Compound	Symmetry	Case	Functional	Remark	Result
ScInTe3	Cmc21, orthorhombic	In_Te, site 4a at 0 0.06 0.75, in the growth that favours it most	r2SCAN+rVV10 with HSE06 band edges	further charges may be stable	defect formation energy with EF halfway between the VBM and CBM 2.17 eV
NbCuSi	Pnma, orthorhombic	element: Cu	r2SCAN, harmonic	-	one-dimensional root-mean-square displacement of copper at 298 K from r2SCAN 0.071 angstrom
CaSc(BO3)2	R-3, rhombohedral	-	r2SCAN	-	Ca 3d contribution to N(EF) in states per eV per Ca atom 0.044; Sc 3d contribution to N(EF) in states per eV per Sc atom 0.14; B 2p contribution to N(EF) in states per eV per B atom 0.014; O 2p contribution to N(EF) in states per eV per O atom 0.70
TiPt5Sb	P4/mmm, tetragonal	-	r2SCAN	-	solar-weighted absorptance of an optically thick sample 38 %; visible transmittance T_vis at a film thickness of 10 nm 9 %; mean ε2 over 800–2500 nm (interband only, no Drude term) 35
Sr2IrTaO6	Fm-3m, cubic	-	r2SCAN	-	principal EFG component Vzz at the Sr site 0.00 ×10²¹ V/m²; principal EFG component Vzz at the Ir site 0.00 ×10²¹ V/m²; principal EFG component Vzz at the Ta site 0.00 ×10²¹ V/m²; principal EFG component Vzz at the O site 7.26 ×10²¹ V/m²; asymmetry parameter of the electric field gradient at O 0.00; O quadrupolar coupling constant CQ (absolute value) 4.49 MHz
C5H6N2	P212121, orthorhombic	-	HSE06	-	computed smallest direct band-gap energy Eg,dir 4.61 eV; computed Eg (with SOC) 4.60 eV
La3Ru2Si4	C2/m, monoclinic	-	r2SCAN	-	NN Ru–Si separation 2.35 angstrom; NN La–Si separation 3.09 angstrom
K2AuAs	Cmcm, orthorhombic	-	r2SCAN+rVV10	-	average electron effective mass 0.31 m₀
Ce(SO4)(OH)	P21/c, monoclinic	-	HSE06	-	computed bandgap energy 4.6 eV
Fr2MnI4	P21/m	-	r2SCAN+U+rVV10	-	NN Mn–I separation 2.69 angstrom; NN Fr–I separation 3.84 angstrom
Hf2Te3S	C2/m, monoclinic	-	r2SCAN+rVV10	-	bulk/shear modulus ratio 1.64; longitudinal sound velocity 2.44 km s⁻¹; transverse speed of sound 1.42 km s⁻¹; average speed of sound 1.57 km s⁻¹; Debye temperature 150 K; glass limit of κ_lat 0.30 W/mK
zinc gallium oxide	Imma, orthorhombic	N_O, site 8i at 0.24 0.25 1.0, in the growth that favours it most	r2SCAN with HSE06 band edges	-	defect formation energy with EF halfway between the VBM and CBM 2.27 eV
HfTaRe	Imma, orthorhombic	(0 0 1) facet	r2SCAN	-	γ_surf 3.2 J/m^2
WSe2	P-6m2	holes	r2SCAN + SOC	The undoped crystal's own electrons and holes change the coefficient by 10 μV/K or more up to 10¹⁸ per cm³ at 900 K, and the second set's often at heavier doping and lower temperature too. Those values hang on the gap, and on giving electrons and holes the same relaxation time. r2SCAN usually makes a gap too narrow. HSE06 gives these bands a gap of 1.46 eV	thermopower at 900 K for a doping level of 1e+18 cm⁻³ 619 uV/K; thermopower at 900 K for a doping level of 1e+19 cm⁻³ 476 uV/K; thermopower at 900 K for a doping level of 1e+20 cm⁻³ 281 uV/K; thermopower at 900 K for a doping level of 1e+21 cm⁻³ 105 uV/K
Hf2TiPd4As4	Pm, monoclinic	-	r2SCAN	-	Hf 5d contribution to N(EF) in states per eV per Hf atom 0.22; Ti 3d contribution to N(EF) in states per eV per Ti atom 0.30; Pd 4d contribution to N(EF) in states per eV per Pd atom 0.062; As 4s contribution to N(EF) in states per eV per As atom 0.004; As 4p contribution to N(EF) in states per eV per As atom 0.051
tetragonal AuBr(001) on cubic AlSb(100), fit 2	-	-	r2SCAN+rVV10	-	work of separation 0.846 J/m^2; shortest nearest-neighbor distance across the interface 2.35 angstrom; interface dipole Δ -0.117 eV
orthorhombic yttrium trifluoride	Pnma, orthorhombic	Ti_Y	r2SCAN with HSE06 band edges	further charges may be stable	ZPL (e⁻ capture at q = +1) 5.62 eV; E_rel (e⁻ capture at q = +1) 1.77 eV; average vibrational quantum for electron capture by a centre of charge +1 56 meV; lower bound on the Huang–Rhys factor S for electron capture in charge state +1 31.7; classical NMP barrier (e⁻ capture, initial charge state +1) 2.09 eV; PL peak position for radiative electron capture by the +1 charge state 3.85 eV
C5H8LiNO4	P1, triclinic	-	r2SCAN+rVV10 and r2SCAN	signs depend on the cell's orientation	e21 -0.17 C m⁻²; e22 0.47 C m⁻²; e23 0.02 C m⁻²; e24 -0.04 C m⁻²; e25 0.02 C m⁻²; e26 0.01 C m⁻²
Sr2NiTeO6	Fm-3m, cubic	-	r2SCAN+U shifted to the HSE06 gap	-	photon energy hν at the 10 per micron onset of direct absorption 4.79 eV; α at 589 nm (direct transitions only) 0.00 per μm; ideal solar cell efficiency for a 0.5 μm thick absorber with direct absorption only 0.0 %
In2TeS4	I4/m, tetragonal	-	r2SCAN+rVV10	-	minimum eigenvalue of the hole effective-mass tensor 2.25 m₀; hole effective mass in the heaviest direction 2.77 m₀; magnitude of the exchange splitting of the valence band edge 0.00 eV; VB1–VB2 splitting at the VBM 0.42 eV
LaAg(CO3)2	C2/c, monoclinic	-	r2SCAN	-	Ag 4d orbital occupancy per atom 9.9; DOS-weighted average of E − E_VBM over occupied Ag 4d states -1.53 eV; La 5d orbital occupancy per atom 1.1; DOS-weighted average of E − E_VBM over occupied La 5d states -4.52 eV; La 4f orbital occupancy per atom 0.2; DOS-weighted average of E − E_VBM over occupied La 4f states -3.01 eV
Na2CeCuCl8	P-1, triclinic	-	r2SCAN+rVV10	-	convex hull distance ΔE_hull 53 meV per atom; E_coh 3.59 eV atom⁻¹; ρ_calc 2.93 g/cm^3
melt-quenched amorphous In5Se95	-	-	r2SCAN+rVV10	a learned potential made the glass	density d 4.35 g/cm^3
MoSe2/SnSb2Te4 vdW heterojunction	-	-	r2SCAN+rVV10 with HSE06 band edges	this method failed a lab check: barrier for holes	valence band offset Ev(bottom layer) − Ev(top layer) 0.602 eV